DFT results

crystal & symmetry & functional & result \\
\hline
Ba3 Ca1 Ru2 Se9 & P$\bar{3}$m1, #164 & DFT (LDA) & unit cell volume 386.9 Å³; number of formula units Z 1 \\
Cd1 Mg2 N2 & I4/mmm, #139 & DFT-r2SCAN & unit cell volume (10 atoms) 172.7 Å³ \\